DFT results

Within r²SCAN, BaIrZn3 [Imma] is found to have a cell volume of 449.8 Å³ and a number of formula units Z of 4.

Within PBEsol, In$_{2}$NiF$_{4}$ [I4/mmm, no. 139] (remark: not the ground state) is found to have a cell volume (Z = 2) of 222.8 Å³ and a volume per atom of 15.92 Å³.

Within r²SCAN, BaLaTi$_{2}$O$_{6}$ [P4/mmm, no. 123] is found to have a cell volume (10 atoms) of 124.9 Å³.

Within r²SCAN, Mn$_{2}$Pt$_{9}$Sb [P4/mmm, no. 123] is found to have a cell volume (12 atoms) of 186.4 Å³.

Within r²SCAN, eta′-Cu$_{6}$Sn$_{5}$ is found to have a cell volume of 777.0 Å³, a number of formula units Z of 4 and a volume per atom of 17.66 Å³.

Within PBEsol, Ni6InO8 [Fm-3m] is found to have a cell volume (60 atoms) of 704.4 Å³.

PmDyO2Se [P21/m] was studied in r²SCAN, where its cell volume equals 194.3 Å³, its number of atoms in the cell equals 10 and its volume per atom equals 19.43 Å³.

Within PET-OMat-S (machine-learned potential), anticotunnite dilithium sulfide is found to have a cell volume (12 atoms) of 173.3 Å³.

ScTaIr2 [#6] was studied in r²SCAN, where its cell volume (4 atoms) equals 65.73 Å³ and its volume per atom equals 16.43 Å³.

Within r²SCAN, Sc$_{3}$Cu$_{4}$Ga$_{4}$ [Immm, no. 71] is found to have a cell volume (Z = 2) of 352.4 Å³ and a volume per atom of 16.02 Å³.

Ba2Zn3Si [P-6m2] was studied in PBEsol, where its cell volume equals 158.9 Å³ and its number of atoms in the cell equals 6.

Rb$_{2}$NaAgTiSe$_{4}$ [C222, no. 21] was studied in r2SCAN+D3(BJ), where its cell volume equals 549.1 Å³ and its number of formula units Z equals 2.